With GGA-PBEsol, we obtain for MgCd$_3$HgTe$_5$ [No. 160] a volume of the unit cell (hexagonal axes) of 1022 Å³, a number of atoms in the cell of 30 and a volume per atom of 34.07 Å³.
With GGA-PBE, we obtain for FeB$_4$ [No. 137] a unit-cell volume (Z = 2) of 67.70 Å³ and a volume per atom of 6.770 Å³.
With HSE, we obtain for La$_2$Se$_3$ [No. 70] a cell volume of 2812 Å³ and a number of formula units Z of 16.
Calculations on Ca2AuO2Br [R-3m] with GGA-PBEsol yield a cell volume (hexagonal axes) of 348.5 Å³, a number of formula units Z of 3 and a volume per atom of 19.36 Å³.
Calculations on HfSnO4 [Cmmm] with HISS yield a volume of the unit cell (12 atoms) of 145.8 Å³.
With PET-OMAD-S (machine-learned potential), we obtain for ordered Sn$_{0.5}$Si$_{0.5}$P [No. 122] a unit cell volume (16 atoms) of 337.7 Å³ and a volume per atom of 21.11 Å³.
With PET-OMat-S (machine-learned potential), we obtain for Cd$_5$Hg$_3$S$_4$Se$_4$ [No. 160] a volume of the unit cell (hexagonal axes, 48 atoms) of 1358 Å³.
Calculations on Hf2Zr2Ti3N7 [R3m] with LDA yield a conventional cell volume (hexagonal axes, Z = 3) of 437.9 Å³.
With PET-OMat (a learned potential that was trained on PBE), at its own relaxed structure and not DFT's, we obtain for cerussite (PbCO$_3$) [No. 62] a cell volume V (20 atoms) of 280.8 Å³ and a volume per atom of 14.04 Å³.
With GFN1-xTB (tight binding), we obtain for Al3BP4 [Amm2] a cell volume of 306.1 Å³ and a number of formula units Z of 2.
With PBE+D3(BJ), we obtain for In$_3$GaSe$_4$ [No. 6] a unit-cell volume of 224.0 Å³, a number of formula units Z of 1 and a volume per atom of 28.00 Å³.
Calculations on Cs$_2$PdCl$_6$ [No. 164] with r2SCAN+rVV10 yield a volume of the conventional unit cell of 255.7 Å³ and a number of formula units Z of 1.
Calculations on C6ON4Se4 [Cm] with HSE06+D3 yield a conventional cell volume of 468.6 Å³, a number of atoms in the cell of 30 and a volume per atom of 15.62 Å³.
With PET-OMAD-S (machine-learned potential), we obtain for ZnPtPd$_2$ [No. 123] a cell volume V (4 atoms) of 57.04 Å³.
Calculations on V$_5$MoFe$_4$ [No. 123] with rVV10 yield a cell volume V of 126.3 Å³ and a number of atoms in the cell of 10.
With HSE, we obtain for NaBiNiTeO6 [Pc] a cell volume (20 atoms) of 238.0 Å³.
Calculations on Sr$_5$Mg$_{24}$ [No. 217] with r²SCAN yield a volume of the unit cell (58 atoms) of 1585 Å³.
Calculations on paramelaconite (Cu$_4$O$_3$) with BEEF-vdW yield a unit-cell volume of 355.9 Å³ and a number of atoms in the cell of 28.
With PET-OMAD-S (machine-learned potential), we obtain for NaAuI6 [P-1] a cell volume V (Z = 1) of 328.8 Å³ and a volume per atom of 41.11 Å³.
With PET-OMat-S (machine-learned potential), we obtain for Ge$_4$BiSb$_3$Te$_{10}$ [No. 6] a conventional cell volume (18 atoms) of 590.6 Å³.
With MS1, we obtain for B4PAsSb2 [Pmm2] a volume of the unit cell of 122.6 Å³ and a number of formula units Z of 1.
Calculations on NiCu$_3$Al$_2$ [No. 164] with PET-OMat-S (machine-learned potential) yield a cell volume V of 76.48 Å³ and a number of formula units Z of 1.
With r2SCAN+rVV10, we obtain for TlAg$_5$Se$_3$ [No. 125] a unit cell volume of 385.9 Å³, a number of formula units Z of 2 and a volume per atom of 21.44 Å³.
Calculations on YPt$_4$Al$_4$ [No. 129] with r²SCAN yield a cell volume V (18 atoms) of 299.5 Å³.
Calculations on TaMo$_2$N$_3$ [No. 194] with GGA-PBEsol yield a volume of the conventional unit cell (Z = 2) of 121.0 Å³.
With GGA-PBEsol, we obtain for wurtzite GaP [No. 186] a unit cell volume (4 atoms) of 82.44 Å³.
Calculations on RuRhP [No. 216] with LDA yield a volume of the conventional unit cell of 163.1 Å³, a number of atoms in the cell of 12 and a volume per atom of 13.59 Å³.
Calculations on NaSr$_4$B$_3$N$_6$ [No. 229] with LDA yield a unit cell volume of 409.3 Å³ and a number of formula units Z of 2.
Calculations on ordered Ge$_{0.5}$Sn$_{0.5}$O$_2$ [No. 14] with rigid-ion Morse (force field) yield a unit cell volume (12 atoms) of 127.4 Å³.
Calculations on CaMoO3 [I4/mcm] with GGA-PBEsol yield a unit cell volume of 234.4 Å³, a number of formula units Z of 4 and a volume per atom of 11.72 Å³.
With r²SCAN, we obtain for LaPt3Al2 [P6/mmm] a volume of the unit cell (6 atoms) of 108.9 Å³.
Calculations on YbZrSi$_2$ [No. 38] with GGA-PBE yield a unit cell volume (Z = 2) of 159.2 Å³.